Simulation summary

We ran r2SCAN meta-GGA on orthorhombic Sr3Ni4Cu2P6 [Immm] and found that its width of the hyperbolic frequency range is 0.00 eV and its avg. Im ε_inter for λ from 800 to 2500 nm is 27.
When BiSc2RuO8 [Cmmm] is calculated with r2SCAN meta-GGA (remark: without LO-TO splitting), the highest optical phonon frequency at Γ is 751 cm-1.
When tetragonal BaPdAuSn2 [P4/nmm] is calculated with r2SCAN meta-GGA, the main component V_zz of the EFG tensor at Ba is 1.74 ×10²¹ V/m², the asymmetry parameter η of the Ba EFG tensor is 0.00, the magnitude of the Ba quadrupole coupling constant is 9.92 MHz, the highest ν_NQR(Ba) is 4.96 MHz, the main component V_zz of the EFG tensor at Pd is -0.66 ×10²¹ V/m² and the asymmetry parameter η of the Pd EFG tensor is 0.00.
We ran GW (G₀W₀@HSE06) on tetragonal NaAgCdGeSe4 [I-4] ([100] axis strained by +1%, remaining dimensions unchanged) and found that its calculated minimum direct energy gap is 2.200 eV.
We ran OFR2 on tetragonal Ta5Pd2 [I4/mmm] (+0.8% equibiaxial strain in (001)) and found that its density of states N(E) averaged over approximately E_F ± 0.2 eV is 0.845 states/eV per atom, its energy relative to the unstrained structure is 1.884 meV atom⁻¹ and its ⟨σ_∥⟩ (tension positive) is 2.177 GPa.
We ran r2SCAN meta-GGA on tetragonal SrCu2Te2 [I4/mmm] (uniaxial [100] strain of +2.4%) and found that its volume is 24.8 Å3/atom.
We ran r²SCAN+rVV10 on monoclinic C5H12ClNO [P21/c] and found that its magnitude of the N quadrupole coupling constant is 4.63 MHz, its highest ν_NQR(N) is 3.68 MHz, its main component V_zz of the EFG tensor at Cl is 32.5 ×10²¹ V/m², its asymmetry parameter η of the Cl EFG tensor is 0.01, its magnitude of the Cl quadrupole coupling constant is 64.2 MHz and its highest ν_NQR(Cl) is 32.1 MHz.
We ran r²SCAN+rVV10 with HSE06 band edges on Te incorporated on the Sb sublattice in triclinic Sb2S6O21 [P-1] (2i site at (0.24, 0.08, 0.74)) and found that its number of unpaired electrons in the +1 charge state is 0.00, its number of unpaired electrons in the 0 charge state is 1 and its number of unpaired electrons in the -1 charge state is 0.00.
We ran r2SCAN meta-GGA on orthorhombic Ba2AuO3 [Cmcm] and found that its effective mass of electrons is 1.20 m_0.
When cubic Mg3W2Al18 [Fd-3m] is calculated with r2SCAN meta-GGA, the elastic stiffness C11 is 181 GPa, the elastic stiffness C12 is 60.4 GPa and the elastic stiffness C44 is 72.7 GPa.
We ran r2SCAN meta-GGA on hexagonal Cu2TiSn [P63/mmc] and found that its mean Bader effective charge Q_B of Cu is -0.59 e, its mean Bader effective charge Q_B of Ti is 1.38 e and its mean Bader effective charge Q_B of Sn is -0.19 e.
We ran r2SCAN meta-GGA on tetragonal ordered W0.5Mo0.5B [I41md] and found that its W 5d projected DOS at the Fermi level (states/eV per W atom) is 0.46, its Mo 4d projected DOS at the Fermi level (states/eV per Mo atom) is 0.55 and its B 2p projected DOS at the Fermi level (states/eV per B atom) is 0.077.
We ran r²SCAN + spin-orbit coupling on manganochromite (MnCr2O4) and found that its Cr orbital magnetic moment (spin quantization axis along a) is -0.025 μ_B.
When monoclinic KGdPdO3 [C2/m] is calculated with r2SCAN meta-GGA, the mean combined spin moment of each Gd atom and the polarization it induces is 7 μ_B.
We ran r²SCAN and r²SCAN+rVV10 on orthorhombic ZnCl2 [Pna21] and found that its static dielectric constant ε_0 is 5.2.
When MnTi2O5 [Cmcm] is calculated with r²SCAN+U, the DOS effective mass m_d* of the conduction band is 5.0 m_0, the CB effective density of states at 300 K is 2.8e+20 cm^-3, the splitting between the lowest CB and the next like-spin CB is 0.00 eV, the effective mass of a hole (m*_h) is 32 m_0, the DOS effective mass m*_DOS (holes) is 23 m_0 and the 300 K effective density of valence-band states N_V is 2.7e+21 cm^-3.